Computed values

## Bi₂Cu₂O₂TeSe (P4mm), (101) facet, terminated by Bi over Cu
r²SCAN results
work function φ: 3.55 eV